| formula | symmetry | system | method | remark | result |
|---|---|---|---|---|---|
| Ga8In2Pt2Ni3 | R-3m, #166 | - | r2SCAN | - | compression modulus 114 GPa |
| Cu2LuO4 | C2/c, #15 | - | HSE06 | - | optical permittivity ε_opt 5.96; refraction index 2.44; birefringence 0.543; sub-gap reflectivity R 0.176; electronic dipole polarizability 10.9 Å³ per formula unit |
| InVF3 | Pm-3m, #221 | - | PBEsol | - | formation energy from the elements -2.04 eV per atom |
| RbNpWO6 | Imma | - | r2SCAN+U | - | energy above the ground-state hull 70 meV per atom; crystallographic density Dx 6.42 g cm⁻³ |
| K4W2O6S2·3H2O | C2/c | - | r2SCAN | - | C11 40.6 GPa; C12 15.9 GPa; C13 16.2 GPa; C22 39.8 GPa; C23 19.3 GPa; C33 29.5 GPa |
| Zn8Mg3Y | P3m1, #156 | - | r2SCAN | - | volume-normalized absorption cross section of a small nanosphere in water (400–700 nm) 9.9 μm²/μm³; volume-normalized absorption cross section of a small nanosphere in water (700–1350 nm) 3.0 μm²/μm³ |
| LaBaF5 | C2/c, #15 | - | HSE06 | - | lattice parameter a 4.536 Å; cell length b 16.81 Å; length of lattice vector c 6.154 Å; crystallographic density Dx 5.261 g cm⁻³; avg. NN distance rNN 2.459 Å; interaxial angle β in the conventional cell 93.12 degrees |
| Pb2Cs3Cl9 | P-3m1, #164 | - | r2SCAN+rVV10 | - | 5p orbital population per Cs atom (occupied states) 6.0; centre of gravity of the occupied Cs 5p states with respect to the Fermi energy -7.35 eV; 6s orbital population per Pb atom (occupied states) 1.6; centre of gravity of the occupied Pb 6s states with respect to the Fermi energy -7.38 eV; 6p orbital population per Pb atom (occupied states) 1.6; 3p orbital population per Cl atom (occupied states) 5.5 |
| SnBaO2 | Pmmn, #59 | - | r2SCAN+rVV10 | - | formation energy from the elements -2.17 eV per atom |
| Sc3LuS4F4 | I4mm, #107 | (110)-plane biaxial strain: +2.25%, cell clamped out of plane | r2SCAN | without LO-TO splitting | top zone-centre optical mode 408 1/cm |
| CuFeGe4 | I4/mcm, #140 | - | r2SCAN | - | minimum iron–germanium bond distance d_min 2.51 Å; minimum iron–copper bond distance d_min 2.53 Å |
| BiY2S2 | I4/mmm, #139 | - | HSE06 | without LO-TO splitting | top zone-centre optical mode 347 1/cm |
| Mg2O2F5 | Cmmm, #65 | - | r2SCAN | - | average Bader volume per Mg atom 4.5 Å³; average Bader volume per O atom 9.8 Å³; average Bader volume per F atom 14.0 Å³ |
| InLa3S6 | P2_12_12, #18 | (010) slab, top layer a half-occupied layer of In, then S | r2SCAN | - | computed E_gap at the surface 1.06 eV |
| InAu2Y3 | P4/mmm, #123 | (100) slab, top layer a half-occupied layer of Au2In, then 3 Y | r2SCAN | - | scalar surface stress ½ Tr f (positive if tensile) 0.6 N/m |
| SnY8As3Te4 | R-3m, #166 | - | r2SCAN+rVV10 | - | formation energy from the elements -1.65 eV per atom |
| Ba2LaWO6 | C2/m | - | r2SCAN+U | - | net magnetic moment μ 0.00 Bohr magnetons per atom |
| pyrite CoS2 (100) on top of tetragonal AlInP2 (001) [zincblende (100)] | - | - | r2SCAN+rVV10 | - | smallest cross-interface atomic separation 2.62 Å; interface dipole barrier 0.50 eV |
| CrW5Ta6 | Immm, #71 | - | r2SCAN | - | net magnetic moment μ 0.00 Bohr magnetons per atom |
| Ir2Mg2Ge3 | C2/m, #12 | - | r2SCAN | - | resistivity–mean free path product along the worst axis 26.0 ×10⁻¹⁶ Ω m² |
| Ba2CuP2O8 | C2/m, #12 | (001) slab, top layer O, then O and Ba, from the bulk band edges | r2SCAN | - | E_vac − E_CBM 3.88 eV |
| Zn4Au5Mn | P4/mmm, #123 | - | r2SCAN + SOC | - | anisotropy constant K -0.74 MJ/m³; E_MCA -0.73 meV per magnetic atom; spin magnetization μ₀M 0.32 T |
| YCo2Zn | Pmma | - | PBEsol | - | computed E_gap 0.00 eV |
| CrGaS3 | C2/c, #15 | - | r2SCAN | - | Ga RMS displacement per axis at 0 K 0.042 Å; Cr RMS displacement per axis at 0 K 0.041 Å; S RMS displacement per axis at 0 K 0.051 Å |
| Rh5ZnS8 | F-43m, #216 | - | r2SCAN | - | V/N 17.4 Å3/atom |
| SbO3H | Fdd2, #43 | - | r2SCAN | - | average electron effective mass 0.33 mₑ |
| CaAgSb | P-6m2 | - | HSE06 | - | density of states within about 0.2 eV of the Fermi energy 0.087 states/eV per atom |
| C7H4IN | P21/c | - | r2SCAN+rVV10 | - | average electron effective mass 5.90 mₑ |
| HfZr3Ge2 | Fmm2 | - | r2SCAN | - | unscreened intraband plasma energy 3.67 eV; lowest bare plasma energy over all polarisations 2.78 eV; lowest plasmon frequency 17.69 eV; percentage of solar radiation absorbed by an opaque slab 46 %; daylight transmission at 10 nm thickness 27 %; width of the hyperbolic region 0.00 eV |
| Hf4InGaP2 | P-6m2 | - | r2SCAN | - | ε2 at 0.5 eV excluding the intraband (Drude) term 51; ε2 at 0.75 eV excluding the intraband (Drude) term 39; ε2 at 1 eV excluding the intraband (Drude) term 33; ε2 at 1.25 eV excluding the intraband (Drude) term 27; ε2 at 1.5 eV excluding the intraband (Drude) term 23; ε2 at 2 eV excluding the intraband (Drude) term 19 |
| diindium triselenide | P-3m1, #164 | In 3d5/2 core electrons | HSE06 | - | binding energy relative to the valence band maximum 441.11 eV |
| hexagonal Ru (0001) on top of orthorhombic Ag2GeO3 (010) | - | - | r2SCAN+rVV10 | this method failed a lab check: work of separation | work of separation 2.12 J m-2 |